Simulation summary

lead hafnium zirconium oxide Pb2HfZrO6 (space group Amm2), (2+2) SL
functional: LAK
directionally averaged hole effective mass (harmonic mean): 0.622 m_0

HMnOI (space group Cmc21)
functional: DFT (r2SCAN)
directionally averaged hole effective mass (harmonic mean): 0.551 m_0
max. atomic spin moment ms: 4.524 μB

SiH4 (space group I-43m), -0.8% biaxial strain in the (111) plane
functional: r²SCAN+D3(BJ)
remark: doubtful
directionally averaged hole effective mass (harmonic mean): 1.309 m_0

niobium vanadium oxide NbVO5 (space group P4/nmm), uniaxially strained by -1% along [001]
functional: DFT (r2SCAN)
remark: doubtful
directionally averaged hole effective mass (harmonic mean): 1.993 m_0

magnesium mercury zinc sulfide MgHgZn3S5 (space group R3m)
functional: DFT-PBEsol
directionally averaged hole effective mass (harmonic mean): 0.453 m_0

CsRb3Gd4O8 (space group R-3m)
functional: DFT-PBEsol
directionally averaged hole effective mass (harmonic mean): 1.124 m_0
Hill shear modulus: 45.28 GPa
Young's modulus (Voigt–Reuss–Hill average): 114.9 GPa
C11: 178.2 GPa
C12: 53.87 GPa
C13: 36.24 GPa

C2H8AtN (space group C2/m)
functional: rVV10
remark: doubtful
directionally averaged hole effective mass (harmonic mean): 1.510 m_0

strontium palladium fluoride SrPdF6 (space group Fm-3m)
functional: HSEsol
remark: doubtful
directionally averaged hole effective mass (harmonic mean): 5.385 m_0

Tl2PbCaSe2Br2 (space group R3m), [0001]–[11-20] shear strain: +3.6%
functional: optB88-vdW
directionally averaged hole effective mass (harmonic mean): 0.385 m_0

sodium copper vanadium telluride NaCu2VTe4 (space group P-42m)
functional: vdW-DF3-opt1
directionally averaged hole effective mass (harmonic mean): 0.487 m_0

C10H22MgN4O16P4 (space group P-1), at a pressure of 4 GPa
functional: rVV10
directionally averaged hole effective mass (harmonic mean): 3.122 m_0

Ga2Te2ClBr (space group Cm), lattice fixed to that of Al2Te2ClBr
functional: r²SCAN+D3(BJ)
directionally averaged hole effective mass (harmonic mean): 0.401 m_0

Ca2CdTeO6 (space group Fm-3m)
functional: DFT (r2SCAN)
remark: doubtful
directionally averaged hole effective mass (harmonic mean): 1.288 m_0

AgZnGaS3 (space group Cm)
functional: DFT-PBEsol
remark: doubtful
directionally averaged hole effective mass (harmonic mean): 1.052 m_0

In2Al5P3As4 (space group R3m)
functional: r²SCAN+D4
directionally averaged hole effective mass (harmonic mean): 0.338 m_0

CSe2 (space group P42/mnm), at a pressure of 2 GPa
functional: r²SCAN+D4
remark: doubtful
directionally averaged hole effective mass (harmonic mean): 0.609 m_0

tantalum niobium fluoride TaNbF8 (space group Cmmm)
functional: HSE06+D3(BJ)
remark: doubtful
directionally averaged hole effective mass (harmonic mean): 8.271 m_0

R-Nb2O5, (100) biaxial strain, ε = +1.5%
functional: r²SCAN+rVV10
directionally averaged hole effective mass (harmonic mean): 1.953 m_0
strain energy per atom: 4.516 meV per atom
average in-plane stress (σxx + σyy)/2 (tensile > 0): 3.314 GPa

cesium lutetium cadmium telluride CsLuCdTe3 (space group Cmcm)
functional: DFT (r2SCAN)
directionally averaged hole effective mass (harmonic mean): 0.383 m_0

LiVRhTl (space group F-43m)
functional: DFT-PBEsol
directionally averaged hole effective mass (harmonic mean): 0.307 m_0
Hill shear modulus: 37.21 GPa
Young's modulus (Voigt–Reuss–Hill average): 102.6 GPa
C11: 173.1 GPa
C12: 124.5 GPa

scandium tantalum niobium oxide Sc2TaNbO8 (space group Pnc2), at a pressure of 4 GPa
functional: DFT (r2SCAN)
remark: doubtful
directionally averaged hole effective mass (harmonic mean): 2.016 m_0

Zn3BeS3Se (space group Cm)
functional: N12
directionally averaged hole effective mass (harmonic mean): 0.519 m_0

Zn2Be2STe3 (space group P-4m2)
functional: MS0
directionally averaged hole effective mass (harmonic mean): 0.302 m_0

Sr2Ca2Mg2As3P (space group Cm)
functional: HISS
directionally averaged hole effective mass (harmonic mean): 0.376 m_0
SrCaMgP2–SrCaMgAs2 mixing energy (Cmc21 endmembers as reference): 2.776 meV per atom

aluminum niobium oxide AlNbO4 (space group P21212)
functional: revTPSS
directionally averaged hole effective mass (harmonic mean): 1.482 m_0

InGa4P4As (space group R3m)
functional: DFT-PBEsol
directionally averaged hole effective mass (harmonic mean): 0.178 m_0
Hill shear modulus: 45.15 GPa
Young's modulus (Voigt–Reuss–Hill average): 113.2 GPa
C11: 143.2 GPa
C12: 45.71 GPa

aluminum selenide Al2Se5 (space group C2/m)
functional: N12-SX
remark: doubtful
directionally averaged hole effective mass (harmonic mean): 0.844 m_0

lead rhenium fluoride PbReF6 (space group R-3)
functional: vdW-DF
remark: doubtful
directionally averaged hole effective mass (harmonic mean): 2.901 m_0

Al2STeSe (space group Cc)
functional: SCAN+rVV10
remark: doubtful
directionally averaged hole effective mass (harmonic mean): 1.396 m_0

Ca2HFBr2 (space group P-4m2)
functional: MS2
directionally averaged hole effective mass (harmonic mean): 1.519 m_0

palladium tin selenide PdSnSe3 (space group C2/m)
functional: vdW-DF
directionally averaged hole effective mass (harmonic mean): 1.117 m_0

AlAuIn2Sb2P2 (space group P1)
functional: DFT (r2SCAN)
directionally averaged hole effective mass (harmonic mean): 0.470 m_0